Calculated properties

Formula, Space group, Theory, Calculated fundamental gap including spin–orbit effects [eV]
BaSr2SnO, P4/mmm, hybrid DFT (HSE06), 0.00